DFT-PBEsol predicts that Sc2RuPt (P4/mmm) has a cell volume of 65.87 Å³ and a number of formula units Z of 1.